First-principles data

1. Dy2Na3PmTe6 (C2/m, #12): r2SCAN+rVV10 distance to the next valence band 0.00 eV
2. As2BaCu4Sb (P4/mmm, #123), Sb-121 Mossbauer data: r²SCAN isomer shift against InSb (Sb) 0.71 mm/s, quadrupole coupling (Sb) -0.18 mm/s
3. C15H15NSe2 (P-1), C vacancy, site 2i at 0.19 0.49 0.4, in equilibrium with the phases into which the crystal would decompose: r2SCAN+rVV10 with HSE06 band edges formation energy with Fermi level in mid gap 0.08 eV
4. GaRuV (I4mm, #107): r2SCAN+rVV10 formation energy -0.40 eV/atom
5. Ba3GdO9Re2 (P63/mmc, #194): r²SCAN rms displacement at 298 K (Ba, c) 0.096 Å, rms displacement at 298 K (Ba, perpendicular to c) 0.093 Å, rms displacement at 298 K (Gd, c) 0.058 Å, rms displacement at 298 K (Gd, perpendicular to c) 0.063 Å, rms displacement at 298 K (Re, c) 0.055 Å, rms displacement at 298 K (Re, perpendicular to c) 0.059 Å
6. LuCdSn (I4/mmm): r²SCAN interband ε2 (3 eV) 18, interband ε2 (5 eV) 7.2
7. CoN3Sr (C2/m, #12): r2SCAN shifted to the HSE06 gap theoretical onset above band gap 0.14 eV, onset of direct absorption at 10 per μm 2.82 eV, direct absorption at 589 nm 7.4 per μm, efficiency of an ideal solar cell 0.5 μm thick by direct absorption 20.1 %
8. CaGe2Zn (P21/m, #11): r²SCAN plasma frequency 4.72 eV, rms Fermi velocity 9.21 ×10⁵ m/s, resistivity times mean free path 22.1 ×10⁻¹⁶ Ω m², lowest plasma frequency 2.88 eV, highest plasma frequency 5.96 eV, resistivity times mean free path along best axis 16.1 ×10⁻¹⁶ Ω m²
9. MgNb2Ti (P4/mmm, #123): r2SCAN-L volume 18.4 Å³/atom
10. mullite-type Bi2Fe2Ga2O9(0 1 0), top layer Bi, then 2 O and Ga: r2SCAN+U filled surface states above valence top 0.25 eV, tensile surface stress averaged over directions 1.1 N/m
11. AlPS2Se2 (P222, #16), conduction electrons: HSE06+SOC Seebeck coefficient at 300 K (doping 1e+18 per cm³) -538 μV/K, Seebeck coefficient at 300 K (doping 1e+19 per cm³) -343 μV/K, Seebeck coefficient at 300 K (doping 1e+20 per cm³) -170 μV/K, Seebeck coefficient at 300 K (doping 1e+21 per cm³) -58 μV/K
12. HfRh4SiZn2 (P4/mmm, #123): MACE-MPA-0 (machine-learned potential) bulk modulus 212 GPa
13. Cs4IrO4(0 1 0) (C2/m, #12), 13.3 Å film: r²SCAN surface electron affinity 2.23 eV
14. Ag2SeCl (P21/c): r²SCAN distance to the next valence band 0.64 eV
15. Mg3O20Si5V7(1 1 -1) (C2/m, #12): r2SCAN+U (remark: may be polar) surface energy 1.97 J/m2
16. MnPt8 (I4/mmm, #139): HISS theoretical band gap 0.00 eV